DFT results

crystal & space group & case & theory & remark & calculated bandgap energy [eV] \\
\hline
Th2C2Te & C2/c & - & r²SCAN & - & 0.00 \\
Cs3ScCl6 & C2/c & - & r2SCAN+rVV10 & - & 4.48 \\
Pb0.625Fe0.375S & Fm-3m & disordered solid solution & HSE & The cell didn't keep the structure that is given, since its atoms moved up to 1.3 Å from their sites and it was strained by 6%, so its values are those of a distorted form & 1.50 \\
ScAlO3 & R-3 & - & HSE06+D3 & - & 6.46 \\
triclinic Hf2ZrSnS8 & P1 & - & r2SCANh & - & 1.53 \\
rhombohedral CsAgF6 & R-3 & - & r2SCAN+rVV10+SOC & - & 2.09 \\
hexagonal Ni3In2Bi & P6/mmm & - & AM05 & - & 0.00 \\
monoclinic Cd2HgSe3 & Cc & +0.75% biaxial strain parallel to (001) & HSE & - & 0.88 \\